tetragonal Rh₂PdSi₂ (space group P4/mbm, No. 127) by HSE → volume of the conventional unit cell 132.1 Å³, number of atoms in the cell 10, volume per atom 13.21 Å³
tetragonal Ag₂InSbO₅ (space group P4mm, No. 99) by GGA-PBE → unit-cell volume 135.4 Å³, number of atoms in the cell 9, volume per atom 15.05 Å³
orthorhombic RbFe₂S₃ (space group Cmcm, No. 63) by r²SCAN → conventional cell volume (Z = 4) 580.6 Å³
trigonal Al₂Ga₂SSe₅ (space group P-3m1, No. 164) by rev-vdW-DF2 → volume of the unit cell 216.7 Å³, number of formula units Z 1
monoclinic Na₃TaSe₃S (space group Cm, No. 8) by GGA-PBEsol → unit cell volume 491.8 Å³, number of formula units Z 2, volume per atom 30.74 Å³
NbSbCl (space group R3m) by LDA → unit cell volume (hexagonal axes, Z = 3) 198.8 Å³
tetragonal Mg₂NaAlSe₄ (space group I-42m, No. 121) by PBE0 → unit cell volume (Z = 2) 422.2 Å³, volume per atom 26.39 Å³
ScGaN2 (space group Pna21) by r²SCAN → unit-cell volume 204.2 Å³, number of atoms in the cell 16, volume per atom 12.76 Å³
cubic BaTiO₃ by AM05 → unit cell volume (5 atoms) 63.61 Å³
monoclinic Ga₂Al₂PSb₃ (space group Cm, No. 8) by HSE → cell volume V 427.9 Å³, number of formula units Z 2, volume per atom 26.74 Å³
InAl4P3Bi2 (space group R3m) by GGA-PBEsol → unit-cell volume (hexagonal axes) 767.6 Å³, number of formula units Z 3, volume per atom 25.59 Å³
NaAc3CdO6 (space group R-3c) by r²SCAN → conventional cell volume (hexagonal axes) 1061 Å³, number of atoms in the cell 66, volume per atom 16.07 Å³
cubic GaBi (space group Pm-3m, No. 221) by LDA → unit cell volume 47.56 Å³, number of atoms in the cell 2
orthorhombic Ag₂CdFe₂S₅ (space group Cmc2₁, No. 36) by r²SCAN → volume of the conventional unit cell 868.0 Å³, number of atoms in the cell 40
Al2InNP2 (space group Pm) by r²SCAN → unit cell volume (12 atoms) 219.0 Å³
double perovskite NaLa₂TaO₆ by HSE → volume of the unit cell 278.6 Å³, number of atoms in the cell 20
rhombohedral HfNbCN (space group R3m, No. 160) by GGA-PBEsol → cell volume V (hexagonal axes) 135.4 Å³, number of formula units Z 3
monoclinic H₃IO₂ (space group P2₁, No. 4) by r²SCAN+D4 → volume of the unit cell (Z = 2) 180.0 Å³, volume per atom 15.00 Å³
orthorhombic SO₂Cl₂ (space group Fdd2, No. 43) by vdW-DF2 → cell volume V (40 atoms) 852.2 Å³, volume per atom 21.30 Å³
trigonal HfZrSn₂S₄Se₄ (space group P3m1, No. 156) by rev-vdW-DF2 → conventional cell volume (12 atoms) 294.2 Å³
cubic SnSTe (space group F-43m, No. 216) by revTPSS → cell volume (Z = 16) 1371 Å³
tetragonal MgZr₂Al (space group P4/mmm, No. 123) by r²SCAN → cell volume V (4 atoms) 83.40 Å³
Ca3Te2Se (space group P63/mmc) by r²SCAN+rVV10 → cell volume 360.1 Å³, number of formula units Z 2
rutile HfO₂ by r²SCAN+rVV10 → unit cell volume 74.88 Å³, number of atoms in the cell 6, volume per atom 12.48 Å³